Compound  Space group  Theory  Remark  Result
ScRu2In  P4/mmm  r2SCAN meta-GGA  -  volume of the unit cell 65.36 Å³; number of atoms in the cell 4
Cs2SbOF5  I4mm  DFT (PBEsol)  doubtful: two programs disagree under PBEsol  volume of the unit cell 389.6 Å³; number of atoms in the cell 18; volume per atom 21.64 Å³
MgAl(BO3)(CO3)  P2/c  r²SCAN+rVV10  -  volume of the unit cell (Z = 2) 169.4 Å³; volume per atom 8.470 Å³
AgAl7W12O48  P1  r2SCAN meta-GGA  -  volume of the unit cell (68 atoms) 1049 Å³
Zr4SiN5  R-3m  PET-OMat-S (machine-learned potential)  -  volume of the unit cell (hexagonal axes, Z = 3) 340.8 Å³; volume per atom 11.36 Å³
PbSiPAs  R3m  PBE+D3(BJ)  -  volume of the unit cell (hexagonal axes) 327.2 Å³; number of atoms in the cell 12
Tl2PtBr5Cl  I4mm  SCAN+rVV10  -  volume of the unit cell (18 atoms) 515.7 Å³
BaSi2  P6/mmm  r²SCAN+D3(BJ)  -  volume of the unit cell 74.51 Å³; number of atoms in the cell 3